Computed values

We ran DFT-LDA on caesium bismuthide in Fm-3m, #225 and found that its unit-cell volume (16 atoms) is 714.6 Å³ and its volume per atom is 44.66 Å³.
We ran r²SCAN on Ru2CuAl in Pmmm, #47 and found that its unit cell volume is 51.98 Å³ and its number of atoms in the cell is 4.
When P2O2F4 in P1 is calculated with r2SCAN+D4, the unit cell volume is 119.0 Å³ and the number of atoms in the cell is 8.
We ran r2SCAN+D3(BJ)-ATM on Sn3Ge2 in R3m, #160 and found that its unit cell volume (hexagonal axes) is 894.1 Å³ and its number of formula units Z is 6.
When Pd3Ag in I4/mmm, #139 is calculated with optB86b-vdW, the cell volume (Z = 2) is 123.1 Å³ and the volume per atom is 15.38 Å³.
We ran GGA-PBEsol on NaSbSeTe in R3m, #160 and found that its volume of the unit cell (hexagonal axes, 12 atoms) is 341.2 Å³.
When Zr2InC MAX phase is calculated with rVV10, the unit-cell volume (Z = 2) is 150.4 Å³.
We ran r2SCAN+rVV10 on In8As2Se9 in P3, #143 and found that its cell volume (19 atoms) is 602.1 Å³.
When KCuSiAs2 in I-4m2, #119 is calculated with r2SCAN+rVV10, the unit cell volume (10 atoms) is 211.8 Å³.
When Hg6STe5 in P3m1, #156 is calculated with Stillinger-Weber (force field), the cell volume (Z = 1) is 384.7 Å³ and the volume per atom is 32.06 Å³.
When TiAsPS6 in R3, #146 is calculated with r2SCAN+D3(BJ), the cell volume (hexagonal axes, Z = 3) is 612.1 Å³.
When copper tantalum telluride in P-43m, #215 is calculated with HSE, the unit-cell volume (Z = 1) is 218.7 Å³.
We ran r2SCAN+rVV10 on CsCu2NbTe4 in Pna21, #33 and found that its volume of the unit cell (32 atoms) is 1014 Å³.
We ran PET-MAD-S 1.6 (machine-learned potential) on Zn2SnGeP4 in I-4, #82 and found that its cell volume V is 340.9 Å³, its number of formula units Z is 2 and its volume per atom is 21.31 Å³.
When Sr8Pt8Te8SO47 in P1, #1 is calculated with r2SCANh, the volume of the unit cell (72 atoms) is 1027 Å³.
We ran DFT-LDA on AgAu3In in C2/c, #15 and found that its unit-cell volume (Z = 4) is 346.4 Å³ and its volume per atom is 17.32 Å³.
When BaAg2O4 in I41/a, #88 is calculated with r2SCAN+U, the unit-cell volume (28 atoms) is 422.8 Å³.
We ran HSE on AgZn2InS4 in I-42m, #121 and found that its unit cell volume is 355.4 Å³ and its number of atoms in the cell is 16.
When HoPd2Ge2 in P4/nmm, #129 is calculated with GGA-PBEsol, the cell volume V is 177.8 Å³, the number of formula units Z is 2 and the volume per atom is 17.78 Å³.
We ran GGA-PBE on CdIn2Se2Te2 in C2, #5 and found that its unit cell volume (14 atoms) is 475.3 Å³.
We ran GGA-PBEsol on Pt2NiCoAl6 in P3m1, #156 and found that its unit cell volume is 147.0 Å³ and its number of atoms in the cell is 10.
We ran SOGGA on Cd3Zn5O8 in P3m1 and found that its unit cell volume (16 atoms) is 212.8 Å³.
We ran r2SCAN+rVV10 on ilmenite-type lithium metaarsenate and found that its cell volume (hexagonal axes, Z = 6) is 280.5 Å³ and its volume per atom is 9.350 Å³.
We ran r²SCAN on NaAlC4 in P42/nnm, #134 and found that its unit cell volume is 207.5 Å³, its number of formula units Z is 2 and its volume per atom is 17.29 Å³.
When TaCuGeSi in P4/nmm is calculated with GGA-PBEsol, the volume of the conventional unit cell is 114.4 Å³ and the number of formula units Z is 2.
When BiGa2FeO6 in R3, #146 is calculated with r2SCAN+rVV10 (remark: not the ground state), the cell volume V (hexagonal axes) is 328.0 Å³ and the number of atoms in the cell is 30.
We ran r²SCAN on Li2SiN2 in P212121 and found that its conventional cell volume is 192.4 Å³, its number of atoms in the cell is 20 and its volume per atom is 9.620 Å³.
When PbSnO3 in R-3 is calculated with r²SCAN, the unit cell volume (hexagonal axes, Z = 6) is 522.4 Å³.
When TlScS2 in P-3m1, #164 is calculated with r²SCAN, the cell volume (4 atoms) is 94.20 Å³.
We ran GGA-PBEsol on MnFe3Co2Ni2 in Amm2, #38 (remark: doubtful) and found that its cell volume V (Z = 2) is 170.0 Å³ and its volume per atom is 10.62 Å³.
When Be2GeSiAs2P2 in P1 is calculated with SCAN0, the unit cell volume is 142.4 Å³ and the number of formula units Z is 1.
When wolframite-type magnesium tungsten oxide in P2/c, #13 is calculated with r2SCANh, the unit cell volume is 130.1 Å³, the number of atoms in the cell is 12 and the volume per atom is 10.84 Å³.